Calculated properties

With r2SCAN meta-GGA, we obtain for Y2NiPt3In2 (P3m1, #156) a mean atomic volume of 19.6 Å3/atom. With r²SCAN+rVV10 and r²SCAN, we obtain for BaAgScTe3 (P2_1/m, #11) a conduction-band Fröhlich electron–phonon coupling constant of 1.07, a stabilisation energy of the electron polaron of 23 meV, an effective mass of the electron polaron of 0.62 mₑ, a hole Fröhlich coupling constant of 0.951, an E_b (hole polaron) of 20 meV and a h⁺ polaron eff. mass of 0.44 mₑ. With r²SCAN+rVV10, we obtain for C9H15GdO12 (Cc, #9) an elastic constant C11 of 52.8 GPa, an elastic constant C12 of 28.2 GPa, an elastic constant C13 of 45.4 GPa, an elastic constant C22 of 118 GPa, an elastic constant C23 of 39.1 GPa and an elastic constant C33 of 80.6 GPa. With r2SCAN meta-GGA, we obtain for HfTi2N3 (Immm) an elastic constant C11 of 514 GPa, an elastic constant C12 of 135 GPa, an elastic constant C13 of 177 GPa, an elastic constant C22 of 607 GPa, an elastic constant C23 of 146 GPa and an elastic constant C33 of 490 GPa. With revTPSS, we obtain for LiCa2NTe (P4/mmm, #123) an electron band mass of 0.26 mₑ. Calculations on SrRh2Ga2(010) (Fddd, #70) (7.8 Å film) with GAM yield a WF of 3.75 eV. With r2SCAN meta-GGA, we obtain for HfTi2AlN (P4/mmm) a density of states at the Fermi level of 0.53 per eV per atom. With r2SCAN meta-GGA, we obtain for 193Ir Mössbauer spectroscopy of Y2CoIr4Si3 (P-4m2, #115) a mean isomer shift δ with respect to metallic iridium of 0.73 mm/s. Calculations on VMo2O6 (P42/mnm) with r2SCAN meta-GGA yield an average spin moment m_s per V site including the moments it induces of 4.98 Bohr magnetons. With HSE06 hybrid DFT, we obtain for RhCu4Zn5(110) (P4/mmm, #123) (6.3 Å film) a calculated band gap of 0.00 eV. With r2SCAN meta-GGA, we obtain for Nb6RhPd (P4/mmm, #123) a bulk modulus B_0 of 198 GPa. With r²SCAN+rVV10, we obtain for Im-3m K(110) on Ccce AuSn4(001) a work of separation of 0.98 J/m², a shortest interatomic distance across the interface of 3.34 angstrom and a Φ(K) − Φ(AuSn4) of -1.83 eV.